DFT results

formula & space group & functional & Sommerfeld constant [mJ/(mol K²)] \\
\hline
TiW2AgAl5 & Fmm2 & PBEsol+DMFT & 16.200 \\
YNiO3 & Pnma & PBEsol+DMFT & 13.625 \\